Calculated properties

| compound | space group | method | volume of the unit cell (hexagonal axes) [Å³] | number of atoms in the cell |
|---|---|---|---|---|
| Al5Ba6N | R-3c | r²SCAN | 2413 | 72 |